Calculated properties

At the PBEsol+DMFT level, FeN₂ (Pnnm) shows an electronic specific heat coefficient of 19.587 mJ/(mol K²).
At the r²SCAN, harmonic level, NbYN₂ (P6₃/mmc) shows an upper bound over lower bound of the lowest forbidden phonon frequency range (DFT-r2SCAN, 1 if there is none) of 1.53, a r2SCAN zero-point vibrational energy of 69.3 meV atom⁻¹ and a harmonic vibrational entropy at 298 K from r2SCAN of 67.6 J/(mol K).